DFT results

Cu2FeGaRh2O7 (R3m) by r²SCAN+U -> resultant moment per magnetic site with spin orientations relaxed 0.00 μB